{"compound": "InGaAlAs3", "space_group": "Imm2", "method": "SCAN", "conventional cell volume [Å³]": 293.6, "number of atoms in the cell": 12, "volume per atom [Å³]": 24.47}